First-principles data

Q: What does r2SCAN+rVV10 and r2SCAN give for hexagonal Ga4Se3S (space group P6_3mc) (remark: signs depend on the cell's orientation)?
A: The piezoelectric stress coefficient e15 is 0.00 C m⁻², the piezoelectric stress coefficient e31 is -0.01 C m⁻² and the piezoelectric stress coefficient e33 is 0.01 C m⁻².

Task: estimate the r2SCAN+rVV10 and HSE06 result for ZnMnAl4Se8 (space group P-4) (remark: signs depend on the cell's orientation).
Answer: piezoelectric stress coefficient e14 0.11 C m⁻², piezoelectric stress coefficient e15 0.00 C m⁻², piezoelectric stress coefficient e31 -0.01 C m⁻² and piezoelectric stress coefficient e36 0.14 C m⁻²

Task: estimate the r2SCAN+U and HSE06 result for triclinic Ti2VO7P (space group P1) (remark: signs depend on the cell's orientation).
Answer: piezoelectric stress coefficient e31 0.33 C m⁻², piezoelectric stress coefficient e32 -0.02 C m⁻², piezoelectric stress coefficient e33 0.53 C m⁻², piezoelectric stress coefficient e34 0.29 C m⁻², piezoelectric stress coefficient e35 -0.49 C m⁻² and piezoelectric stress coefficient e36 -0.39 C m⁻²

Q: What does r²SCAN give for chalcopyrite ZnSiN2 (remark: signs depend on the cell's orientation)?
A: The piezoelectric stress coefficient e14 is 0.44 C m⁻² and the piezoelectric stress coefficient e36 is 0.30 C m⁻².

Task: estimate the r²SCAN result for tetragonal HfGaSbO6 (space group P4_2nm) (remark: signs depend on the cell's orientation).
Answer: piezoelectric stress coefficient e15 -0.31 C m⁻², piezoelectric stress coefficient e31 -0.24 C m⁻² and piezoelectric stress coefficient e33 0.10 C m⁻²

Q: What does r2SCAN+rVV10 and r2SCAN give for rhombohedral AlCuP2S6 (space group R3) (remark: signs depend on the cell's orientation)?
A: The piezoelectric stress coefficient e11 is 0.17 C m⁻², the piezoelectric stress coefficient e14 is -0.01 C m⁻², the piezoelectric stress coefficient e15 is 0.06 C m⁻², the piezoelectric stress coefficient e22 is -0.08 C m⁻², the piezoelectric stress coefficient e31 is -0.06 C m⁻² and the piezoelectric stress coefficient e33 is 0.10 C m⁻².

Task: estimate the r2SCAN+rVV10 and r2SCAN result for orthorhombic MoZnTeO6 (space group P2_12_12) (remark: signs depend on the cell's orientation).
Answer: piezoelectric stress coefficient e14 0.00 C m⁻², piezoelectric stress coefficient e25 -0.12 C m⁻² and piezoelectric stress coefficient e36 -0.05 C m⁻²

Q: What does r2SCAN+rVV10 and r2SCAN give for CaAu2F12 (space group C2) (remark: signs depend on the cell's orientation)?
A: The piezoelectric stress coefficient e34 is -0.01 C m⁻² and the piezoelectric stress coefficient e36 is 0.00 C m⁻².

Q: What does r2SCAN+rVV10 and r2SCAN give for monoclinic AuBrF6 (space group P2_1) (remark: signs depend on the cell's orientation)?
A: The piezoelectric stress coefficient e34 is 0.03 C m⁻² and the piezoelectric stress coefficient e36 is 0.02 C m⁻².

Q: What does r2SCAN+U and HSE06 give for monoclinic Cr2MgGe4O12 (space group C2) (remark: signs depend on the cell's orientation)?
A: The piezoelectric stress coefficient e14 is 0.01 C m⁻², the piezoelectric stress coefficient e16 is -0.15 C m⁻², the piezoelectric stress coefficient e21 is -0.33 C m⁻², the piezoelectric stress coefficient e22 is 0.13 C m⁻², the piezoelectric stress coefficient e23 is 0.44 C m⁻² and the piezoelectric stress coefficient e25 is 0.05 C m⁻².

Task: estimate the r2SCAN+U and HSE06 result for rhombohedral SnZrNi2O6 (space group R3) (remark: signs depend on the cell's orientation).
Answer: piezoelectric stress coefficient e11 -0.14 C m⁻², piezoelectric stress coefficient e14 -0.08 C m⁻², piezoelectric stress coefficient e15 0.52 C m⁻², piezoelectric stress coefficient e22 0.33 C m⁻², piezoelectric stress coefficient e31 -0.12 C m⁻² and piezoelectric stress coefficient e33 -0.68 C m⁻²

Task: estimate the r²SCAN result for triclinic Zr3HfO8 (space group P1) (remark: signs depend on the cell's orientation).
Answer: piezoelectric stress coefficient e21 1.78 C m⁻², piezoelectric stress coefficient e22 1.43 C m⁻², piezoelectric stress coefficient e23 1.90 C m⁻², piezoelectric stress coefficient e24 0.04 C m⁻², piezoelectric stress coefficient e25 0.03 C m⁻² and piezoelectric stress coefficient e26 0.19 C m⁻²